DFT results

[linear response in r²SCAN] orthorhombic Sc3CO2 (space group #71): electron-phonon mass enhancement parameter λ = 0.289
[linear response in r²SCAN] monoclinic Tc2Sc2C3 (space group #12), spin-orbit: if heavy: electron-phonon mass enhancement parameter λ = 0.48
[linear response in PBEsol] tetragonal Sc8CdS4 (space group #87): electron-phonon mass enhancement parameter λ = 0.39